r²SCAN gives Sn₂ZnO₅ in No. 63 a conventional cell volume of 417.9 Å³, a number of formula units Z of 4 and a volume per atom of 13.06 Å³. GGA-PBEsol gives Ni₅PdCoFe₇ in No. 99 a conventional cell volume of 155.9 Å³ and a number of atoms in the cell of 14. r2SCAN+U predicts that V₃GaZn₂O₈ in No. 148 has a conventional cell volume (hexagonal axes, 42 atoms) of 444.4 Å³. r²SCAN predicts that Hg₄MgS₃Te₂ in No. 119 has a conventional cell volume of 584.3 Å³ and a number of formula units Z of 2. GGA-PBEsol predicts that ordered Ga₀.₅Al₀.₅Sb in No. 115 has a conventional cell volume of 115.9 Å³ and a number of atoms in the cell of 4. HSE12s predicts that hcp Cd in No. 194 has a conventional cell volume (2 atoms) of 44.39 Å³. r²SCAN gives Gd₈Si₈O₂₇ in No. 1 a conventional cell volume of 536.2 Å³ and a number of atoms in the cell of 43. r²SCAN gives Hg₄Hf₆C₅ in No. 12 a conventional cell volume of 495.0 Å³ and a number of atoms in the cell of 30. PET-OMAD-S (machine-learned potential) gives Pb₃La in No. 221 a conventional cell volume of 118.0 Å³ and a number of formula units Z of 1. r²SCAN gives PdZn₂Na₃O₆ in No. 12 a conventional cell volume of 257.0 Å³ and a number of formula units Z of 2. r²SCAN predicts that Ga₃PtPd₂Hf₃ in No. 174 has a conventional cell volume of 307.6 Å³, a number of atoms in the cell of 18 and a volume per atom of 17.09 Å³. GGA-PBEsol predicts that GaIn5As3Sb3 in Pmm2 has a conventional cell volume (12 atoms) of 364.3 Å³. GGA-PBE predicts that CuBa₂S₃ in No. 174 has a conventional cell volume of 213.4 Å³ and a number of formula units Z of 1. GGA-PBE gives SnPbK₂Cl₆ in No. 123 a conventional cell volume (Z = 1) of 359.3 Å³ and a volume per atom of 35.93 Å³. PET-OMAD-S (machine-learned potential) gives D022 Al₃Ta a conventional cell volume of 124.6 Å³ and a number of formula units Z of 2. r²SCAN gives BaScO3 in Pm-3m a conventional cell volume of 72.95 Å³ and a number of atoms in the cell of 5.